Mg2PtPd [Fm-3m, no. 225]
functional: EAM (force field)
cell volume: 284.4 Å³
number of atoms in the cell: 16

TaCu6Ni2 [C2/m]
functional: MACE-MPA-0 (machine-learned potential)
cell volume: 223.5 Å³
number of formula units Z: 2
volume per atom: 12.42 Å³